Computed values

compound & space group & case & functional & remark & result \\
\hline
triclinic CaCu$_{2}$In$_{2}$S$_{5}$ & P1, #1 & - & PET-OMAD-S (machine-learned potential) & without LO-TO splitting & highest Γ-point phonon frequency 349 cm-1 \\
tetragonal B$_{4}$Rh$_{4}$Y & P4$_{2}$/nmc, #137 & - & DFT-r2SCAN & - & ħω_max 93 meV \\
monoclinic BiLaO$_{2}$Se & P2$_{1}$/m, #11 & - & DFT-r2SCAN & - & maximum phonon wavenumber 513 cm-1; frequency of the uppermost LO branch as q → 0 510 cm-1; mean vibrational frequency 210 cm-1; Debye temperature from the mean phonon frequency 402 K; maximum phonon gap 46 cm-1; ZPE 39.0 meV/atom \\
tetragonal ordered Ta$_{0.5}$Nb$_{0.5}$Mn & P4/mmm, #123 & - & DFT-r2SCAN & - & real part of the relative permittivity at 633 nm 20; imaginary permittivity ε″ at 633 nm 40 \\
orthorhombic ordered In$_{0.5}$Al$_{0.5}$P$_{0.5}$Sb$_{0.5}$ & Pmm2, #25 & on the lattice of InAlAsSb & PET-MAD-S 1.6 (machine-learned potential) & - & lowest zone-center optical phonon frequency (negative if imaginary) 40.89 cm-1 \\
orthorhombic IMnO$_{2}$Sr & Cmcm, #63 & at 600 K & r2SCAN+U & - & median mean free path of heat carriers 5.1 nm; κ-weighted median phonon speed 2.8 km/s; median relaxation time of heat-carrying phonons 1.1 ps \\
tetragonal Ag$_{2}$CdGeTe$_{4}$ & I$\bar{4}$, #82 & CB electrons & r2SCAN+SOC & The undoped crystal's own electrons and holes change the coefficient by 10 μV/K or more up to 10¹⁸ per cm³ at 600 K and up to 10¹⁹ at 900 K, and the second set's often at heavier doping and lower temperature too. Those values hang on the gap, and on giving electrons and holes the same relaxation time. r2SCAN usually makes a gap too narrow. HSE06 gives these bands a gap of 0.61 eV & Seebeck coefficient S at T = 900 K and doping concentration 1e+18 cm⁻³ -77 uV/K; Seebeck coefficient S at T = 900 K and doping concentration 1e+19 cm⁻³ -168 uV/K; Seebeck coefficient S at T = 900 K and doping concentration 1e+20 cm⁻³ -177 uV/K; Seebeck coefficient S at T = 900 K and doping concentration 1e+21 cm⁻³ -79 uV/K \\
V2W3Al & C2/m & - & DFT-r2SCAN & - & elastic stiffness constant C$_{11}$ 350 GPa; elastic stiffness constant C$_{12}$ 176 GPa; elastic stiffness constant C$_{13}$ 174 GPa; elastic stiffness constant C$_{22}$ 393 GPa; elastic stiffness constant C$_{23}$ 147 GPa; elastic stiffness constant C$_{33}$ 361 GPa \\
monoclinic zirconium nitride fluoride & P2$_{1}$/c, #14 & - & DFT-r2SCAN & - & r2SCAN-BTE phonon thermal conductivity at 300 K, maximised over all directions 9.22 W/(m K) \\
LaSc0.75Rh0.25O3 & Pnma & random alloy & DFT-r2SCAN & - & mixing enthalpy -2.9 meV/atom; regular-solution interaction parameter -0.078 eV per shared site; crystal density 6.25 g/cm³; relative volume deviation from Vegard's law -0.3 % \\
InSe (0001) (R3m)/In$_{2}$Se$_{3}$ (10$\bar{1}$0) (P6$_{1}$) interface & - & - & r2SCAN+rVV10 with HSE06 band edges & - & band offset VBM(InSe) − VBM(In$_{2}$Se$_{3}$) 0.57 eV; band offset CBM(InSe) − CBM(In$_{2}$Se$_{3}$) -0.17 eV \\
orthorhombic Pt$_{2}$YZr & Amm2, #38 & - & DFT-r2SCAN & - & elastic stiffness constant C$_{11}$ 191 GPa; elastic stiffness constant C$_{12}$ 113 GPa; elastic stiffness constant C$_{13}$ 145 GPa; elastic stiffness constant C$_{22}$ 155 GPa; elastic stiffness constant C$_{23}$ 114 GPa; elastic stiffness constant C$_{33}$ 194 GPa \\